Computed values

cubic double perovskite Ba₂DyOsO₆ was studied in r²SCAN, where its magnitude of the Os spin magnetic moment with spin-orbit coupling, excluding 4f moments equals 1.30 μ_B.